First-principles data

We ran DFT (r2SCAN) on defect pyrochlore RbNiCrF₆ [Imma] and found that its unit cell volume (Z = 4) is 528.1 Å³. When hexagonal YTi₃ [P6₃/mmc] is calculated with optB88-vdW, the unit cell volume (8 atoms) is 162.9 Å³. When hexagonal RuGe [P6/mmm] is calculated with hybrid DFT (HSE06), the unit cell volume (Z = 3) is 97.95 Å³. When AlInGa2N2As2 [Pm] is calculated with DFT (r2SCAN), the unit cell volume (8 atoms) is 138.3 Å³. When monoclinic SrLaCuTe₃ [P2₁/m] is calculated with DFT (PBEsol), the unit cell volume is 381.9 Å³, the number of atoms in the cell is 12 and the volume per atom is 31.83 Å³. When rutile GeO2 [P42/mnm] is calculated with LAK, the unit cell volume is 57.55 Å³ and the number of atoms in the cell is 6. When monoclinic In₂AsSb [Cm] is calculated with DFT (PBEsol), the unit cell volume is 500.6 Å³ and the number of formula units Z is 4. When monoclinic LiAlV₄O₆ [C2/m] is calculated with r²SCAN+U, the unit cell volume (24 atoms) is 229.7 Å³. When triclinic Cs₂AcPu₂O₇ [P1] is calculated with DFT (r2SCAN), the unit cell volume is 228.0 Å³, the number of atoms in the cell is 12 and the volume per atom is 19.00 Å³. We ran DFT (PBEsol) on rhombohedral LiCa₃OsO₆ [R3̄c] and found that its unit cell volume (hexagonal axes) is 781.4 Å³, its number of atoms in the cell is 66 and its volume per atom is 11.84 Å³. We ran r²SCAN+rVV10 on orthorhombic CsLu₇Se₁₁ [Cmce] and found that its unit cell volume (Z = 8) is 4245 Å³. When monoclinic Ag₄Sn [C2/m] is calculated with DFT (r2SCAN), the unit cell volume (Z = 2) is 184.7 Å³. When orthorhombic Al₃CuNi₂ [Imma] is calculated with EAM (force field), the unit cell volume (Z = 4) is 394.5 Å³. We ran DFT (r2SCAN) on tetragonal NbRh₄Pt₄ [I4/mmm] and found that its unit cell volume is 265.3 Å³, its number of atoms in the cell is 18 and its volume per atom is 14.74 Å³. When 3R-CaGe2 [R-3m] is calculated with DFT-LDA, the unit cell volume (hexagonal axes) is 204.7 Å³ and the number of formula units Z is 3. We ran MACE-MPA-0+D3(BJ) (machine-learned potential) on Na3Li5S4 [Pm] and found that its unit cell volume is 203.3 Å³ and its number of atoms in the cell is 12. When Co2Cd2Ge [P-3m1] is calculated with DFT (PBEsol), the unit cell volume (5 atoms) is 77.28 Å³. We ran r²SCAN+rVV10 on BaInSe [P4/nmm] and found that its unit cell volume is 403.4 Å³, its number of formula units Z is 4 and its volume per atom is 33.62 Å³. We ran DFT (r2SCAN) on tetragonal Ca₂RuIr₃Ge₄ [P4̄m2] and found that its unit cell volume (Z = 1) is 180.1 Å³. We ran SG4 on monoclinic PdV₂AsTe [P2₁/m] and found that its unit cell volume (Z = 2) is 174.1 Å³ and its volume per atom is 17.41 Å³. We ran r²SCAN+U on monoclinic Yb₂CoIrO₆ [C2/m] and found that its unit cell volume is 231.6 Å³ and its number of atoms in the cell is 20. We ran hybrid DFT (HSE06) on orthorhombic Cu₂PbTe₃ [Imm2] and found that its unit cell volume is 358.4 Å³, its number of atoms in the cell is 12 and its volume per atom is 29.86 Å³. When tetragonal IrNi₂MgB [P4/mmm] is calculated with optB86b-vdW, the unit cell volume (5 atoms) is 61.01 Å³. We ran DFT (r2SCAN) on triclinic Sr₅Al₁₀Si₁₄O₄₈ [P1] and found that its unit cell volume (Z = 1) is 1050 Å³.